Computed values

DFT (r2SCAN) predicts that MgTi2V (space group P4/mmm) has a magnon bandwidth of 367 meV. DFT (r2SCAN) gives HgIrCl₆ (space group C2, monoclinic) a magnon bandwidth of 151 meV.